Computed values

We ran r2SCAN on WV4S8 (space group P63/mmc, #194) and found that its energy above hull is 164 meV/atom, its cohesive energy is 4.87 eV/atom, its states at Fermi level is 0.07 per eV per atom, its unenhanced Sommerfeld coefficient is 2.1 mJ/(mol K²), its density is 4.99 g/cm³ and its formation energy with spin-orbit coupling is -0.992 eV/atom.
We ran r2SCAN on Co2Fe2Ge (space group R-3m, #166) and found that its energy above hull is 54 meV/atom, its cohesive energy is 4.66 eV/atom, its states at Fermi level is 0.44 per eV per atom, its unenhanced Sommerfeld coefficient is 5.15 mJ/(mol K²) and its density is 8.63 g/cm³.
When Ce3Li5S8 (space group R-3m, #166) is calculated with r2SCAN, the energy above hull is 39 meV/atom, the cohesive energy is 4.54 eV/atom, the states at Fermi level is 0.80 per eV per atom, the unenhanced Sommerfeld coefficient is 30.1 mJ/(mol K²) and the density is 3.55 g/cm³.
When Ga4Rh5Sr2 (space group Fmmm, #69) is calculated with r2SCAN, the energy above hull is 38 meV/atom, the cohesive energy is 4.53 eV/atom, the states at Fermi level is 0.47 per eV per atom, the unenhanced Sommerfeld coefficient is 12.2 mJ/(mol K²) and the density is 7.71 g/cm³.
We ran r2SCAN on WCr4Pt (space group F-43m) and found that its energy above hull is 332 meV/atom, its cohesive energy is 4.43 eV/atom, its states at Fermi level is 1.12 per eV per atom, its unenhanced Sommerfeld coefficient is 15.78 mJ/(mol K²), its density is 12.79 g/cm³ and its formation energy with spin-orbit coupling is 0.177 eV/atom.
When Cu3RhSr2 (space group Fmmm, #69) is calculated with r2SCAN, the energy above hull is 66 meV/atom, the cohesive energy is 3.54 eV/atom, the states at Fermi level is 0.41 per eV per atom, the unenhanced Sommerfeld coefficient is 5.82 mJ/(mol K²) and the density is 5.93 g/cm³.
We ran r2SCAN on ZnIr3Ru2 (space group P4/mmm, #123) and found that its energy above hull is 24 meV/atom, its cohesive energy is 6.00 eV/atom, its states at Fermi level is 0.64 per eV per atom, its unenhanced Sommerfeld coefficient is 9.06 mJ/(mol K²), its density is 16.85 g/cm³ and its formation energy with spin-orbit coupling is -0.094 eV/atom.
When Zn2Au (space group Cmcm, #63) is calculated with r2SCAN, the energy above hull is 20 meV/atom, the cohesive energy is 2.30 eV/atom, the states at Fermi level is 0.25 per eV per atom, the unenhanced Sommerfeld coefficient is 1.74 mJ/(mol K²), the density is 11.9 g/cm³ and the formation energy with spin-orbit coupling is -0.188 eV/atom.